First-principles data

| Compound | Symmetry | Functional | Result |
|---|---|---|---|
| tetragonal NiCaCN | P4/nmm | r2SCAN | average QTAIM charge of Ca 1.44 e; average QTAIM charge of Ni 0.26 e; average QTAIM charge of C -0.05 e; average QTAIM charge of N -1.64 e |
| monoclinic Sc2TlI6 | C2/m | r2SCAN+rVV10 | average QTAIM charge of Tl 0.62 e; average QTAIM charge of Sc 1.67 e; average QTAIM charge of I -0.66 e |
| tetragonal ZrLuSb | I4/mmm | r2SCAN | average QTAIM charge of Lu 1.43 e; average QTAIM charge of Zr 0.57 e; average QTAIM charge of Sb -2.00 e |
| triclinic Ti13S24 | P-1 | r2SCAN | average QTAIM charge of Ti 1.81 e; average QTAIM charge of S -0.98 e |
| CuMgZn2S4 | I-42m | r2SCAN | average QTAIM charge of Cu 0.67 e; average QTAIM charge of Mg 1.67 e; average QTAIM charge of Zn 0.95 e; average QTAIM charge of S -1.06 e |
| orthorhombic HgSrBaAs2 | Cmc2_1 | r2SCAN+rVV10 | average QTAIM charge of Ba 1.33 e; average QTAIM charge of Sr 1.40 e; average QTAIM charge of Hg -0.21 e; average QTAIM charge of As -1.26 e |
| tetragonal Al3GaSr | I4mm | r2SCAN | average QTAIM charge of Sr 1.34 e; average QTAIM charge of Ga -1.96 e; average QTAIM charge of Al 0.21 e |
| rhombohedral MnW7 | R-3m | r2SCAN | average QTAIM charge of W -0.04 e; average QTAIM charge of Mn 0.27 e |
| tetragonal Pd6MgCa | P4/mmm | r2SCAN | average QTAIM charge of Ca 1.33 e; average QTAIM charge of Mg 1.62 e; average QTAIM charge of Pd -0.49 e |
| trigonal In2Ni2Sc | P-3m1 | r2SCAN | average QTAIM charge of Sc 1.52 e; average QTAIM charge of Ni -0.82 e; average QTAIM charge of In 0.06 e |
| monoclinic C6H10S2 | P2_1/c | r2SCAN+rVV10 | average QTAIM charge of C -0.08 e; average QTAIM charge of H 0.06 e; average QTAIM charge of S -0.05 e |
| C3H8NaO6P | P21/c | r2SCAN+rVV10 | average QTAIM charge of Na 0.89 e; average QTAIM charge of H 0.26 e; average QTAIM charge of C 0.55 e; average QTAIM charge of P 3.36 e; average QTAIM charge of O -1.34 e |
| monoclinic UInCsTe3 | P2_1/m | r2SCAN+rVV10 | average QTAIM charge of Cs 0.77 e; average QTAIM charge of In 0.43 e; average QTAIM charge of U 1.73 e; average QTAIM charge of Te -0.98 e |
| triclinic IrAgSr2O6 | P-1 | r2SCAN | average QTAIM charge of Ag 0.97 e; average QTAIM charge of Sr 1.64 e; average QTAIM charge of Ir 2.26 e; average QTAIM charge of O -1.09 e |
| trigonal ScNiKCl6 | P312 | r2SCAN+U+rVV10 | average QTAIM charge of K 0.88 e; average QTAIM charge of Ni 1.19 e; average QTAIM charge of Sc 2.02 e; average QTAIM charge of Cl -0.68 e |
| olivine iron phosphate | - | r2SCAN+U | average QTAIM charge of Fe 2.03 e; average QTAIM charge of P 3.89 e; average QTAIM charge of O -1.48 e |
| monoclinic MgCuNaS2 | P2/c | r2SCAN | average QTAIM charge of Na 0.88 e; average QTAIM charge of Cu 0.21 e; average QTAIM charge of Mg 1.67 e; average QTAIM charge of S -1.38 e |
| orthorhombic PtRu5V6 | Cmmm | r2SCAN | average QTAIM charge of V 1.14 e; average QTAIM charge of Ru -1.06 e; average QTAIM charge of Pt -1.52 e |
| Sc6RuIn5 | Cmmm | r2SCAN | average QTAIM charge of Sc 1.39 e; average QTAIM charge of Ru -2.14 e; average QTAIM charge of In -1.25 e |
| monoclinic Rh5Co | P2/m | r2SCAN | average QTAIM charge of Co 0.46 e; average QTAIM charge of Rh -0.09 e |
| monoclinic URa3O6 | P2_1/c | r2SCAN | average QTAIM charge of Ra 1.62 e; average QTAIM charge of U 2.93 e; average QTAIM charge of O -1.30 e |
| tetragonal InScLa2 | P4/mmm | r2SCAN | average QTAIM charge of La 0.54 e; average QTAIM charge of Sc 0.80 e; average QTAIM charge of In -1.88 e |
| rhombohedral Sr8BaAs6 | R-3 | r2SCAN+rVV10 | average QTAIM charge of Ba 1.26 e; average QTAIM charge of Sr 1.38 e; average QTAIM charge of As -2.05 e |
| hexagonal Sn2Ni4YCa | P-6m2 | r2SCAN | average QTAIM charge of Ca 1.39 e; average QTAIM charge of Y 1.70 e; average QTAIM charge of Ni -0.67 e; average QTAIM charge of Sn -0.20 e |
| orthorhombic BiAlSr | Pnma | r2SCAN+rVV10 | average QTAIM charge of Sr 1.39 e; average QTAIM charge of Al 0.30 e; average QTAIM charge of Bi -1.69 e |
| trigonal Sn2Ti4CO | P-3m1 | r2SCAN | average QTAIM charge of Ti 1.37 e; average QTAIM charge of Sn -0.92 e; average QTAIM charge of C -2.12 e; average QTAIM charge of O -1.54 e |
| monoclinic AlV8Ge2 | C2/m | r2SCAN | average QTAIM charge of V 0.30 e; average QTAIM charge of Al 0.07 e; average QTAIM charge of Ge -1.25 e |
| HfPt5Si | P4/mmm | r2SCAN | average QTAIM charge of Hf 2.03 e; average QTAIM charge of Pt -0.70 e; average QTAIM charge of Si 1.47 e |
| tetragonal Zn4CsP3 | P4/mmm | r2SCAN | average QTAIM charge of Cs 0.78 e; average QTAIM charge of Zn 0.65 e; average QTAIM charge of P -1.13 e |
| Ba4N2IBr | R-3m | r2SCAN+rVV10 | average QTAIM charge of Ba 1.33 e; average QTAIM charge of N -1.86 e; average QTAIM charge of I -0.79 e; average QTAIM charge of Br -0.82 e |
| orthorhombic magnesium orthogermanate | Pnma | r2SCAN | average QTAIM charge of Mg 1.76 e; average QTAIM charge of Ge 2.39 e; average QTAIM charge of O -1.48 e |
| Ag2In2Te3S | C2 | r2SCAN+rVV10 | average QTAIM charge of Ag 0.23 e; average QTAIM charge of In 0.95 e; average QTAIM charge of Te -0.49 e; average QTAIM charge of S -0.88 e |